Calculated properties

DFT (PBEsol) run on cubic Co₈Mn₃AlGa₄ (Pm-3m) (remark: another spin order may be lower) finished: net magnetic moment = 12.38 μB/formula unit
r2SCAN+rVV10 run on trigonal Ge₄SbTe₄ (P3m1) finished: net magnetic moment = 0.00 μB/formula unit
r2SCAN+rVV10 run on orthorhombic Ga(CO₃)F (Pnma) finished: net magnetic moment = 0.00 μB/formula unit
r2SCAN+rVV10 run on A-type Dy₂O₃ (remark: 4f moments left out) finished: net magnetic moment = 0.00 μB/formula unit
r2SCAN+D3 run on monoclinic NaNH₂ (C2) finished: net magnetic moment = 0.00 μB/formula unit
HISS run on tetragonal FeCoZn (I4mm) (remark: doubtful: the cells may be in different spin or electronic states, so their differences needn't come from the stated change) finished: net magnetic moment = 4.81 μB/formula unit
optB86b-vdW run on P2S (P3121) finished: net magnetic moment = 0.00 μB/formula unit
HSEsol run on NiV15Si8O56 (R3) (remark: the magnetic order is undecided) finished: net magnetic moment = 5.00 μB/formula unit
DFT (r2SCAN) run on cubic Hg₈Se₇S (F-43m) finished: net magnetic moment = 0.00 μB/formula unit
DFT-LDA run on MgCr4S8 (R3m) finished: net magnetic moment = 9.99 μB/formula unit
DFT (r2SCAN) run on rhombohedral CaSn₂ (R-3m) finished: net magnetic moment = 0.00 μB/formula unit
BEEF-vdW run on cubic CaCo₃V₄O₁₂ (Im-3) finished: net magnetic moment = 8.44 μB/formula unit
optPBE-vdW run on trigonal V₂STe₃ (P-3m1) (remark: another spin order may be lower) finished: net magnetic moment = 1.64 μB/formula unit
DFT (r2SCAN) run on trigonal ScFe₈Al₃ (P3m1) finished: net magnetic moment = 0.00 μB/formula unit
DFT (r2SCAN) run on tetragonal FeCoAg₂ (P4/mmm) (remark: the magnetic order is undecided) finished: net magnetic moment = 0.00 μB/formula unit
DFT (r2SCAN) run on orthorhombic RuB₃ (Pmm2) finished: net magnetic moment = 0.00 μB/formula unit
DFT (r2SCAN) run on tetragonal Cs₂SnGe (I-4c2) finished: net magnetic moment = 0.00 μB/formula unit
DFT (r2SCAN) run on CaTiF6 (R-3) finished: net magnetic moment = 0.00 μB/formula unit
PBE0 run on orthorhombic Cs₂LiCl₃ (Pnma) finished: net magnetic moment = 0.00 μB/formula unit
r2SCAN+rVV10 run on CuNb4Te2Se6 (C2/m) finished: net magnetic moment = 0.00 μB/formula unit
r2SCAN+U run on Cd2Mn2O7 (P-1) finished: net magnetic moment = 0.00 μB/formula unit
DFT (PBEsol) run on CuFeCl3Br (P1) finished: net magnetic moment = 0.00 μB/formula unit
DFT (PBEsol) run on orthorhombic LiBH₄ (Cmc2₁) finished: net magnetic moment = 0.00 μB/formula unit
DFT (r2SCAN) run on AlVSiO6 (I-42d) finished: net magnetic moment = 0.00 μB/formula unit
DFT (r2SCAN) run on tetragonal NiAl₂ (I4/mmm) finished: net magnetic moment = 0.00 μB/formula unit
DFT (r2SCAN) run on monoclinic V₂Sn₃Se₁₀ (C2/m) (remark: another spin order may be lower) finished: net magnetic moment = 2.02 μB/formula unit
r2SCAN+rVV10 run on rhombohedral Pr₂N (R-3m) (remark: 4f moments left out) finished: net magnetic moment = 0.70 μB/formula unit
DFT (r2SCAN) run on CoTaTe2 (P21/c) finished: net magnetic moment = 0.00 μB/formula unit
r2SCAN+rVV10 run on monoclinic CsCuTe₃ (C2/c) finished: net magnetic moment = 0.00 μB/formula unit
DFT (r2SCAN) run on hexagonal Li₂IrSi₃ (P6₃/mmc) finished: net magnetic moment = 0.00 μB/formula unit
r2SCAN+rVV10 run on tetragonal BaCr₂P₂ (I4/mmm) finished: net magnetic moment = 0.00 μB/formula unit
r2SCAN+U run on Eu2MoO4 (Pbca) (remark: the magnetic order is undecided) finished: net magnetic moment = 0.00 μB/formula unit